DFT results

formula  space group  functional  result
LiNi₂FeO₄  I4/mmm  r²SCAN+U  unit cell volume (Z = 2) 143.5 Å³
Ba₂Ag₄BiAs₃  P-4m2  r²SCAN+rVV10  cell volume V 243.7 Å³; number of atoms in the cell 10
In₃AsN₂  Cmc2₁  MACE-MPA-0 (machine-learned potential)  cell volume 466.4 Å³; number of atoms in the cell 24
Al  Fm-3m  GGA-PBEsol  volume of the unit cell 64.73 Å³; number of atoms in the cell 4
Tl3MnFeS4  C2  r2SCAN meta-GGA  cell volume V (18 atoms) 462.6 Å³
CaPaP2  Fd-3m  r2SCAN meta-GGA  unit cell volume 1514 Å³; number of atoms in the cell 64
Hf₂Ta₂O₉  P-1  r2SCAN meta-GGA  cell volume V 151.1 Å³; number of formula units Z 1; volume per atom 11.62 Å³
EuIrSi₃  I4mm  GGA-PBE  volume of the conventional unit cell (Z = 2) 177.8 Å³